First-principles data

Task: estimate the DFT (r2SCAN) result for RhLiCu4 [F-43m].
Answer: density ρ 8.067 g/cm³, mean nearest-neighbor separation 2.502 Å, unit cell dimension a 6.692 Å and average distance from the Li site to its 16 nearest neighbors 2.805 Å

Task: estimate the DFT (r2SCAN) result for orthorhombic yttrium rhodium germanide Y3Rh2Ge7 [No. 65].
Answer: bandwidth of hyperbolic dispersion 0.00 eV and average interband ε₂ between 800 and 2500 nm 35

Q: What does hybrid DFT (HSE06) give for HfCuGa [P-62m]?
A: The minimum optical phonon frequency ω_min at the Γ point (imaginary modes negative) is 92.61 cm^-1.

Q: What does DFT (r2SCAN) give for the (100) face of tetragonal iron sulfide Fe3S [No. 82] (Fe termination above S, Fe, Fe and Fe)?
A: The surface energy is 0.94 J/m².

Q: What does DFT (r2SCAN) give for orthorhombic SrRuAl4 intermetallic [No. 51]?
A: The N(EF) is 0.47 per eV per atom.

Task: estimate the DFT (r2SCAN) result for monoclinic BaMnSi2S6 [No. 15].
Answer: K0 50 GPa

Q: What does HSE06 + SOC give for rhombohedral Sb2TeSe2 [No. 166]?
A: The Seebeck coefficient α at 300 K without doping is -255 μV K⁻¹.

Q: What does hybrid DFT (HSE06) give for tetragonal strontium platinum germanide SrPtGe3 [No. 107] (on the lattice of SrNiGe3)?
A: The N(E) within ~0.2 eV of EF is 0.247 states/eV per atom.

Task: estimate the hybrid DFT (HSE06) result for Hg2Tl2Se [R-3m].
Answer: computed band gap 0.00 eV

Task: estimate the DFT (r2SCAN) result for orthorhombic MnPd8Bi2 intermetallic [No. 71].
Answer: Fermi-level density of states g(EF) in the presence of SOC 0.34 per eV per atom

Task: estimate the DFT (r2SCAN) result for tetragonal V5RuGa2 intermetallic [No. 115] (remark: metallic, and in good metals electrons carry most of the heat).
Answer: B/G ratio 2.27, speed of longitudinal sound waves 6.45 km/s, shear-wave speed cs 3.40 km/s, Debye sound velocity vD 3.80 km/s, characteristic Debye temperature Θ 477 K and theoretical minimum κL 1.3 W m⁻¹ K⁻¹

Q: What does DFT (r2SCAN) give for tetragonal La2Co4Ge3Sb [No. 99]?
A: The maximum sphere-projected spin moment is 1.20 Bohr magnetons and the energy of the most stable non-altermagnetic spin configuration with respect to the most stable altermagnetic one is -82 meV per magnetic atom.

Task: estimate the r2SCAN+rVV10 result for HfB2 (11-20)/SrMg2As2 (10-11).
Answer: closest atomic contact across the interface 2.21 Å and interface dipole barrier 1.66 eV

Q: What does DFT (r2SCAN) give for Ba2InPO6 [Fm-3m] (+0.75% biaxial strain in the (001) plane)?
A: The total energy per atom referenced to zero strain is 1.196 meV atom⁻¹ and the half-trace of the in-plane stress tensor (compression negative) is 2.030 GPa.

Task: estimate the r2SCAN, from the optical spectrum result for cubic potassium tungsten oxide K12WO6 [No. 229].
Answer: ħω_p (Drude) 1.39 eV

Task: estimate the DFT (r2SCAN) result for Y3Cu4Si4 [Immm].
Answer: N(EF) 0.20 per eV per atom

Q: What does r2SCAN+rVV10 give for orthorhombic sodium lanthanum uranium sulfide NaLaUS4 [No. 74]?
A: The magnitude of the La quadrupole coupling constant is 44.4 MHz and the highest nuclear quadrupole resonance frequency of lanthanum is 9.10 MHz.

Q: What does hybrid DFT (HSE06) give for tetragonal Cu2MgGeSe4 [No. 82]?
A: The net spin moment is 0.00 μB/atom.

Task: estimate the hybrid DFT (HSE06) result for BaCdCu2O4 [Cmmm].
Answer: speed of sound (shear waves, polycrystal) 2.298 km/s and Debye characteristic temperature from elastic data 303.4 K

Task: estimate the DFT (r2SCAN) result for trigonal Ba2In6Sn intermetallic [No. 164].
Answer: K0 38 GPa

Q: What does DFT (r2SCAN) give for monoclinic K2CaP2O6 [No. 12]?
A: The energy above hull (E_hull) is 0.0 meV atom⁻¹, the crystal binding energy relative to isolated atoms is 5.17 eV/atom and the density ρ is 2.82 g/cm³.

Q: What does r2SCAN with HSE06 band edges give for the point defect N_{O} in orthorhombic ZrO2 (zirconium dioxide) [No. 29] (site 4a at 0.13 0.43 0.36) (remark: further charges may be stable)?
A: The number of unpaired electrons (q = +3) is 0.00, the number of unpaired electrons (q = +2) is 1, the number of unpaired electrons (q = 0) is 1 and the number of unpaired electrons (q = -1) is 0.00.

Q: What does DFT (r2SCAN) give for tetragonal lanthanum titanium rhodium phosphide La2TiRh3P4 [No. 115]?
A: The magnitude of the Ti quadrupole coupling constant is 10.2 MHz and the highest nuclear quadrupole resonance frequency of titanium is 2.18 MHz.

Q: What does r2SCAN+U give for tetragonal magnesium titanium oxide MgTi2O4 [No. 88]?
A: The V/N is 11.2 Å³/atom.

Q: What does DFT (r2SCAN) give for orthorhombic VMoRhIr intermetallic [No. 47]?
A: The elastic constant C11 is 488 GPa, the elastic constant C12 is 209 GPa, the elastic constant C13 is 199 GPa, the elastic constant C22 is 401 GPa, the elastic constant C23 is 268 GPa and the elastic constant C33 is 394 GPa.

Q: What does rVV10 give for monoclinic TaSn2S4Se2 [No. 8]?
A: The K0 is 31 GPa.

Q: What does r2SCAN+rVV10 give for monoclinic Rb2OsBr4F2 [No. 12]?
A: The antiferromagnetic ordering temperature is 8.1 K, the TMF is 11 K, the Curie–Weiss temperature is -11 K, the magnon bandwidth W is 3.3 meV, the maximum magnon velocity is 2.3 km/s and the lowest magnon velocity is 1.3 km/s.

Q: What does r2SCAN+U+rVV10 give for rhombohedral rubidium thallium vanadium chloride RbTl2VCl6 [No. 148]?
A: The electron effective mass m* is 7.50 m0.

Q: What does DFT (r2SCAN) give for orthorhombic copper cadmium arsenide Cu7Cd4As [No. 58]?
A: The interband contribution to ε2 at 3 eV is 11 and the interband contribution to ε2 at 5 eV is 5.6.

Task: estimate the DFT (r2SCAN) result for V2C [Pbcn] (spin-orbit: if heavy).
Answer: ρph(300 K) along the best-conducting direction (r2SCAN, SOC-corrected where applicable) 40.88 μΩ-cm, r2SCAN electrical resistivity anisotropy ratio (max/min, including any SOC correction) 1.81, phonon contribution to the electrical resistivity at 77 K (Ziman formula) 4.29 μΩ-cm, phonon-limited TCR at 300 K (r2SCAN, including any SOC correction) 0.426 % per K, electron transport relaxation time τtr at 300 K (Drude model, r2SCAN, incl. any SOC correction) 15.4 fs and unscreened plasma frequency (r2SCAN, spin-orbit corrected where applicable) 2.52 eV

Task: estimate the r2SCAN+rVV10 result for rhombohedral ordered Ga0.375Al0.625P [No. 160] (remark: doubtful: it includes the strain energy of another functional's geometry).
Answer: ΔEf -0.65 eV/atom

Q: What does DFT (r2SCAN) give for orthorhombic yttrium molybdenum nitride YMoN3 [No. 63] (at 300 K)?
A: The median vg (heat carriers, lowest-κ direction) is 2.5 km/s and the τ_median of heat carriers along the axis of smallest κ is 15 ps.